GaAs (gallium arsenide), (110) surface by band alignment in G0W0 (on r2SCAN's bands) => surface G₀W₀ ionisation potential (IP) 5.74 eV, surface G0W0 electron affinity 4.16 eV; vs experiment: surface ionisation energy = 5.47 eV ((110) face, 300 K, photoelectric threshold), surface electron affinity = 4.07 eV (single crystal, (110) face, photoelectric threshold minus gap)
LiNi2IO6 (space group R3, rhombohedral) by r2SCAN+rVV10 => max. atomic spin moment m_s 1.646 Bohr magnetons